Simulation summary

crystal	symmetry	functional	remark	result
cubic Be₁₃Ca	#226	r²SCAN	-	elastic constant (C11) 293 GPa; elastic constant (C12) 3.4 GPa; elastic constant (C44) 116 GPa
orthorhombic Ga (gallium)	#63	r²SCAN	-	formation energy 0.08 eV per atom
P6/mmm TaB2(10-12) on Fm-3m CdF2(110), fit 2	-	r²SCAN+rVV10	this method failed a lab check: work of separation	work of separation 2.15 J/m²
VB(010)/GeF₂(011) Schottky contact	-	r²SCAN+rVV10 with HSE06 band edges	this method failed a lab check: a barrier's change between two metals on one substrate	electron barrier 2.19 eV; hole barrier 2.95 eV